Calculated properties

When triclinic CaSb2F12 (#2) is calculated with r2SCAN+rVV10, the χ (monolayer) is 5.07 eV, the monolayer thickness t (top to bottom atomic plane) is 7.53 Å, the interlayer d-spacing of the bulk is 8.22 Å and the d_min (interlayer, atom to atom) is 2.80 Å.